DFT results

crystal & space group & functional & remark & result \\
\hline
VPt2Al & Fm-3m & LDA (VWN) & another spin order may be lower & net moment 1.63 μB per formula unit \\
ScCuAsP & P4/nmm & r²SCAN+rVV10 & - & net moment per formula unit 0.00 μB \\
LiNd3CuHf(SO4)4(TeO3)4 & P1 & HSE06 & 4f moments left out; the magnetic order is undecided & net moment 1.00 μB per formula unit \\
LaBi3Ni4O12 & P1 & r²SCANh & - & net moment 4.0 μB per formula unit \\
KLaTe2 & R-3m & r2SCAN & - & net moment per formula unit 0.00 μB \\
CsCl-type CoSi & Pm-3m & MS0 & - & net moment 0.94 μB per formula unit \\
Heusler MnCo2Si & Fm-3m & M06-SX & - & net moment 5.21 μB per formula unit \\
Ni5GaSb3 & P-6m2 & r2SCAN & - & net moment per formula unit 0.00 μB \\
Cd3O2S & Cmc2_1 & HSE06 & - & magnetic moment 0.00 μB/formula unit \\
Zn3(BO3)2 & P-1 & r²SCAN+rVV10 & - & total spin moment per formula unit 0.00 μB \\
Rh3H8 & I4/mmm & r2SCAN & - & magnetic moment 0.00 μB per formula unit \\
Ti4Ni3 & R-3 & r2SCAN & - & magnetic moment per formula unit 0.00 μB \\
YNiBeSi & Cmcm & PBEsol & - & net magnetic moment per formula unit 0.00 μB \\
PdCo4 & C2/m & PBEsol & another spin order may be lower & total magnetic moment 6.97 μB per formula unit \\
KVTeO4 & P63 & r2SCAN & another spin order may be lower & magnetic moment per formula unit 1.99 μB \\
Hf2SnO2S4 & P-3m1 & r²SCAN+rVV10 & - & magnetic moment 0.00 μB/formula unit \\
Na2LiSe3 & P1 & HSE06 & - & total spin moment per formula unit 0.00 μB \\
AlMoO4 & C2/m & r2SCAN & - & magnetic moment 0.00 μB/formula unit \\
ZnInAsTe & Pmn2_1 & r²SCAN+rVV10 & - & net moment 0.00 μB/formula unit \\
Y2Co3Zn14 & R-3m & r2SCAN & - & net moment 0.00 μB per formula unit \\
CsLiUI6 & P-31c & r²SCAN+U & - & net magnetic moment 0.00 μB per formula unit \\
TiCoIrAl & P4_222 & r2SCAN & another spin order may be lower & total spin moment 1.00 μB/formula unit \\
Sr3SiO5 & P4/ncc & r2SCAN & - & magnetic moment per formula unit 0.00 μB \\
Ni5AlSi2 & Pbam & PBE & - & magnetic moment 0.00 μB/formula unit \\